Formula  Space group  Method  Result
shandite-type Co₃In₂S₂  -  DFT-r2SCAN  50 K vibrational entropy 22.4 J/(mol K); 100 K vibrational entropy 70.0 J/(mol K); 200 K vibrational entropy 153.3 J/(mol K); 298 K vibrational entropy 213.5 J/(mol K); 600 K vibrational entropy 329.0 J/(mol K); 1000 K vibrational entropy 416.5 J/(mol K)
Y₆Ag₅Ge  Cmmm  DFT-r2SCAN  convex hull distance ΔE_hull 36 meV/atom; cohesive energy (E_coh) 4.00 eV/atom; density of states at the Fermi level 0.60 per eV per atom; unrenormalized Sommerfeld coefficient γ_0 17.0 mJ/(mol K²); mass density 6.71 g/cc
Ho₂Fe₂Si₂C  C2/m  DFT-r2SCAN  convex hull distance ΔE_hull 0.0 meV/atom; density of states at the Fermi level 0.34 per eV per atom; unrenormalized Sommerfeld coefficient γ_0 5.53 mJ/(mol K²); mass density 7.87 g/cc; total magnetic moment μ_tot excluding 4f electrons 0.00 μB per formula unit
Ti2Mo13  P-1  DFT-r2SCAN  convex hull distance ΔE_hull 0.0 meV/atom; cohesive energy (E_coh) 5.60 eV/atom; density of states at the Fermi level 0.50 per eV per atom; unrenormalized Sommerfeld coefficient γ_0 17.7 mJ/(mol K²); mass density 9.52 g/cc
Nb₄AgAu₅  P4/mmm  DFT-r2SCAN  convex hull distance ΔE_hull 37 meV/atom; cohesive energy (E_coh) 4.70 eV/atom; density of states at the Fermi level 0.62 per eV per atom; unrenormalized Sommerfeld coefficient γ_0 14.7 mJ/(mol K²); mass density 13.98 g/cc; formation energy E_f calculated with spin–orbit coupling (SOC) -0.158 eV/atom
Nb₅CuB₃  Cmcm  PET-MAD, harmonic, at constant volume, on a structure that the potential relaxed and DFT didn't  lattice specific heat C_v at 298 K (harmonic phonons, ML potential) 183.6 J/(mol K)
CaCo₂P₂  P4/nmm  PBEsol+DMFT  γ 9.380 mJ/(mol K²)
LaPt₂Ga  Pnma  DFT-r2SCAN  convex hull distance ΔE_hull 14 meV/atom; cohesive energy (E_coh) 5.64 eV/atom; density of states at the Fermi level 0.38 per eV per atom; unrenormalized Sommerfeld coefficient γ_0 3.60 mJ/(mol K²); mass density 12.53 g/cc; formation energy E_f calculated with spin–orbit coupling (SOC) -1.073 eV/atom